| Compound | Space group | Functional | Lowest Γ-point phonon frequency excluding acoustic modes (imaginary reported as negative) [1/cm] |
|---|---|---|---|
| Ta$_{3}$Mn$_{2}$Ni | Cmmm | MACE-MPA-0 (machine-learned potential) | 77.80 |